First-principles data

Calculations on orthorhombic Ac2KO6U (Pnnm) with r2SCAN+U yield a unit-cell volume of 378.6 Å³, a number of atoms in the cell of 20 and a volume per atom of 18.93 Å³. With SevenNet-0 (machine-learned potential), we obtain for monoclinic F8Ge3Sn (C2) a unit-cell volume of 423.6 Å³ and a number of formula units Z of 2. Calculations on trigonal HgMg3STe3 (P3m1) with LDA yield a unit-cell volume of 242.5 Å³ and a number of formula units Z of 1. Calculations on triclinic As3Cl2NaO4 (P1) with r2SCANh yield a unit-cell volume (10 atoms) of 205.9 Å³. With r2SCAN+rVV10, we obtain for triclinic C16H13FO3S (P-1) a unit-cell volume (68 atoms) of 657.6 Å³ and a volume per atom of 9.670 Å³. Calculations on SrGa2As2 (P2/m) with r2SCAN yield a unit-cell volume (20 atoms) of 487.6 Å³. Calculations on hexagonal Cu2Ni (P-62m) with PBEsol yield a unit-cell volume (Z = 3) of 99.49 Å³ and a volume per atom of 11.05 Å³. Calculations on hexagonal Nb3Se6V (P6322) with PBEsol yield a unit-cell volume of 387.0 Å³ and a number of atoms in the cell of 20.